Simulation summary

| Crystal | Space group | Method | Remark | Pugh ratio (K/G) | Longitudinal speed of sound [km s⁻¹] | Shear sound velocity [km s⁻¹] | Debye-averaged speed of sound [km s⁻¹] | Θ_D [K] | κ_ph,min [W/(m K)] |
|---|---|---|---|---|---|---|---|---|---|
| In3La3Zn8 | Immm, #71 | r²SCAN | metallic, and in good metals electrons carry most of the heat | 1.80 | 4.06 | 2.29 | 2.55 | 274 | 0.63 |